Compound; Functional; Remark; Allen–Feldman (AF) thermal conductivity at T = 300 K [W/m·K]; Heat diffusivity at 300 K [mm²/s]
non-crystalline zirconium titanium oxide (Zr₀.₆₁Ti₀.₃₉O₂); r2SCAN+rVV10; "a learned potential made the glass; this method failed its lab check; its conductivities tend to be low"; 1.09; 0.417
non-crystalline hafnium aluminum silicon oxide (Al/(Hf+Al+Si) = 0.34, Si/(Hf+Al+Si) = 0.15); r2SCAN+rVV10; "a learned potential made the glass; this method failed its lab check; its conductivities tend to be low"; 0.811; 0.334
amorphous Si62P30Y8 oxide; r2SCAN+rVV10; "a learned potential made the glass; this method failed its lab check; its conductivities tend to be low"; 0.749; 0.430
non-crystalline Si₀.₆₀₆C₀.₃₉₄:H (6 at.% H, density 2.329 g/cm³); r2SCAN+rVV10; "a learned potential made the glass; this method failed its lab check; its conductivities tend to be low"; 0.842; 0.467
non-crystalline aluminum titanium tantalum oxide (Ti/(Al+Ti+Ta) = 0.35, Ta/(Al+Ti+Ta) = 0.13); r2SCAN+rVV10; "a learned potential made the glass; this method failed its lab check; its conductivities tend to be low"; 1.12; 0.450
non-crystalline AlYON (23.3 at.% Al, 20.6 at.% Y, 36.4 at.% O and 19.6 at.% N); r2SCAN+rVV10; "a learned potential made the glass; this method failed its lab check; its conductivities tend to be low"; 0.920; 0.409
non-crystalline tantalum lead titanium germanium oxide (Pb/(Ta+Pb+Ti+Ge) = 0.29, Ti/(Ta+Pb+Ti+Ge) = 0.08, Ge/(Ta+Pb+Ti+Ge) = 0.07); r2SCAN+rVV10; "a learned potential made the glass; this method failed its lab check; its conductivities tend to be low"; 0.551; 0.263
non-crystalline Sn-Ga-In-O (cation ratio Sn:Ga:In = 53:25:22); r2SCAN+rVV10; "a learned potential made the glass; this method failed its lab check; its conductivities tend to be low"; 0.828; 0.333
non-crystalline Si-Ge-O (cation ratio Si:Ge = 95:5); r2SCAN+rVV10; "a learned potential made the glass; the cells have voids; this method failed its lab check; its conductivities tend to be low"; 0.910; 0.572
non-crystalline As–Te–Se (17 at.% As, 64 at.% Te and 19 at.% Se); r2SCAN+rVV10; "a learned potential made the glass; this method failed its lab check; its conductivities tend to be low"; 0.134; 0.112
amorphous Nb27Te73 oxide; r2SCAN+rVV10; "a learned potential made the glass; this method failed its lab check; its conductivities tend to be low"; 0.578; 0.275
amorphous C51Si31N18 at 2.903 g/cm³; r2SCAN+rVV10; "a learned potential made the glass; this method failed its lab check; its conductivities tend to be low"; 1.41; 0.671
non-crystalline SiC (atomic ratio Si:C = 56:44, density 2.342 g/cm³); r2SCAN+rVV10; "a learned potential made the glass; this method failed its lab check; its conductivities tend to be low"; 0.922; 0.512
non-crystalline SiC (atomic ratio Si:C = 64:36, density 2.368 g/cm³); r2SCAN+rVV10; "a learned potential made the glass; this method failed its lab check; its conductivities tend to be low"; 0.820; 0.465
non-crystalline In-Ga-Sn-O (cation ratio In:Ga:Sn = 57:33:10); r2SCAN+rVV10; "a learned potential made the glass; this method failed its lab check; its conductivities tend to be low"; 0.798; 0.319
non-crystalline AlMgYON (22.3 at.% Al, 12.7 at.% Mg, 8.8 at.% Y, 50 at.% O and 6.2 at.% N); r2SCAN+rVV10; "a learned potential made the glass; this method failed its lab check; its conductivities tend to be low"; 1.16; 0.482